Computed values

r2SCAN with HSE06 band edges run on Si (silicon), H_i, in the growth regime where the defect forms most readily (remark: further charges may be stable) finished: formation energy with the Fermi level at midgap = 2.07 eV
r2SCAN+rVV10 with HSE06 band edges run on AgBiP2S6 (No. 2), Cl_S, 2i, frac. coords. 0.18 0.82 0.08, growth conditions minimizing the defect's E_form finished: formation energy with the Fermi level at midgap = 0.51 eV
r2SCAN with HSE06 band edges run on Ba2ZnSi2O7 (No. 15), Va_O, 8f site at (0.2, 0.16, 0.76), most favorable growth conditions for the defect (remark: further charges may be stable) finished: formation energy with the Fermi level at midgap = 1.83 eV
r2SCAN+rVV10 with HSE06 band edges run on CsNaTe (No. 129), I_Te, in the growth regime where the defect forms most readily finished: formation energy with the Fermi level at midgap = -0.31 eV
r2SCAN+rVV10 with HSE06 band edges run on BaGaAlTe4 (No. 125), Va_Al, in the growth regime where the defect forms most readily (remark: further charges may be stable) finished: formation energy with the Fermi level at midgap = 2.04 eV
r2SCAN+rVV10 with HSE06 band edges run on CsKZrS3 (No. 15), K_Cs, in the growth regime where the defect forms most readily (remark: further charges may be stable) finished: formation energy with the Fermi level at midgap = 0.28 eV
r2SCAN+rVV10 with HSE06 band edges run on Bi4SnS7 (P-3m1), Bi vacancy, site 2d at 1/3 2/3 0.16, in the growth that favours it most (remark: further charges may be stable) finished: formation energy with the Fermi level at midgap = 1.29 eV
r2SCAN with HSE06 band edges run on MgBeSe2 (No. 122), Mg_i, in the growth regime where the defect forms most readily (remark: further charges may be stable) finished: formation energy with the Fermi level at midgap = 2.45 eV
r2SCAN with HSE06 band edges run on ordered Mg0.5Hg0.5S (No. 156), S_Hg, in the growth regime where the defect forms most readily (remark: further charges may be stable) finished: formation energy with the Fermi level at midgap = 1.79 eV
r2SCAN with HSE06 band edges run on BaAgP3O9 (P212121), O vacancy, site 4a at 0.19 0.7 0.13, in the growth that favours it most (remark: further charges may be stable) finished: formation energy with the Fermi level at midgap = 2.20 eV
r2SCAN with HSE06 band edges run on SrAs2O6 (No. 162), Ni_As, in the growth regime where the defect forms most readily finished: formation energy with the Fermi level at midgap = 1.82 eV
r2SCAN+rVV10 with HSE06 band edges run on Hg2PBrCl (No. 12), Va_Cl, in equilibrium with the host's decomposition products finished: formation energy with the Fermi level at midgap = -0.01 eV
r2SCAN+rVV10 with HSE06 band edges run on C7H6Cl2N4 (P21/c), Cl vacancy, site 4e at 0.21 0.54 0.84, in equilibrium with the phases into which the crystal would decompose finished: formation energy with the Fermi level at midgap = 1.55 eV
r2SCAN with HSE06 band edges run on RhGeTe (No. 61), Se_Te, in the growth regime where the defect forms most readily finished: formation energy with the Fermi level at midgap = 0.15 eV
r2SCAN+rVV10 with HSE06 band edges run on Ba2TiS4 (No. 62), Cl_S, Wyckoff position 4c at (0.02, 0.25, 0.91), growth conditions giving the defect its lowest formation energy (remark: further charges may be stable) finished: formation energy with the Fermi level at midgap = 0.57 eV
r2SCAN with HSE06 band edges run on boron oxide-II, Cu_i, in the growth regime where the defect forms most readily (remark: further charges may be stable) finished: formation energy with the Fermi level at midgap = 4.59 eV
r2SCAN+rVV10 with HSE06 band edges run on Zn3TeSe2 (No. 9), Se_Te, in the growth regime where the defect forms most readily finished: formation energy with the Fermi level at midgap = 0.07 eV
r2SCAN with HSE06 band edges run on celestine (strontium sulfate), Cu_i, in the growth regime where the defect forms most readily finished: formation energy with the Fermi level at midgap = 3.04 eV
r2SCAN with HSE06 band edges run on ZnSe (zinc selenide), Li_Zn, in the growth regime where the defect forms most readily finished: formation energy with the Fermi level at midgap = -0.03 eV
r2SCAN+rVV10 with HSE06 band edges run on Cu2CdSnTeSe3 (No. 8), N_Te, in the growth regime where the defect forms most readily finished: formation energy with the Fermi level at midgap = 2.90 eV
r2SCAN with HSE06 band edges run on anatase TiO2 (I41/amd), Ga on Ti's site, in the growth that favours it most finished: formation energy with the Fermi level at midgap = 1.01 eV
r2SCAN with HSE06 band edges run on stannite CuZn2GaSe4, Mg_Cu, in the growth regime where the defect forms most readily finished: formation energy with the Fermi level at midgap = 0.31 eV
r2SCAN with HSE06 band edges run on ordered CuInSe1.5S0.5 (No. 5), Co_Cu, in the growth regime where the defect forms most readily (remark: further charges may be stable) finished: formation energy with the Fermi level at midgap = 0.01 eV
r2SCAN with HSE06 band edges run on ordered Mg0.5Cd0.25Zn0.25O (No. 121), F_O, in the growth regime where the defect forms most readily finished: formation energy with the Fermi level at midgap = -0.28 eV
r2SCAN with HSE06 band edges run on 4H-SiC (P63mc), B on Si's site, site 2b at 1/3 2/3 0.25, in the growth that favours it most finished: formation energy with the Fermi level at midgap = 1.36 eV
r2SCAN+rVV10 with HSE06 band edges run on SrIn2P2 (No. 194), H_i, in the growth regime where the defect forms most readily (remark: further charges may be stable) finished: formation energy with the Fermi level at midgap = 1.50 eV
r2SCAN+rVV10 with HSE06 band edges run on Bi3O2S3 (No. 139), Va_O, in the growth regime where the defect forms most readily finished: formation energy with the Fermi level at midgap = 0.73 eV
r2SCAN with HSE06 band edges run on B-tantalum pentoxide, Ti_Ta, in the growth regime where the defect forms most readily finished: formation energy with the Fermi level at midgap = 0.57 eV
r2SCAN+rVV10 with HSE06 band edges run on ordered CuIn0.5Al0.5Te2 (No. 82), Cu_In, in the growth regime where the defect forms most readily finished: formation energy with the Fermi level at midgap = 0.09 eV
r2SCAN with HSE06 band edges run on Na2PtH6 (Fm-3m), Cd on Na's site, in equilibrium with the phases into which the crystal would decompose (remark: further charges may be stable) finished: formation energy with the Fermi level at midgap = 1.23 eV
r2SCAN with HSE06 band edges run on LiTa3O8 (C2/c), N on O's site, site 8f at 0.12 0.2 0.6, in the growth that favours it most finished: formation energy with the Fermi level at midgap = 2.05 eV
r2SCAN with HSE06 band edges run on SrSiN2 (P21/c), Fe on Sr's site, in the growth that favours it most finished: formation energy with the Fermi level at midgap = 2.77 eV